Calculated properties

HSE06 with spin–orbit coupling predicts that positive charge carriers (holes) in magnesium gallium aluminum telluride MgGaAlTe₄ [No. 82] has a peak relaxation-time-normalized power factor at room temperature of 7.9 ×10¹⁰ W/(m K² s), a peak relaxation-time-normalized power factor at 600 K of 23 ×10¹⁰ W/(m K² s) and a peak relaxation-time-normalized power factor at 900 K of 36 ×10¹⁰ W/(m K² s).
the study of a defect (r2SCAN, against HSE06's band edges) gives the Mg interstitial (Mgᵢ) in Sr₁₂Al₁₄O₃₃ (S12A7) [No. 82] an energy of formation of the defect with the Fermi energy at the gap centre, in the growth limit that favours it of -0.23 eV and an energy to form the interstitial from its elemental reservoir at a mid-gap Fermi level of -0.97 eV.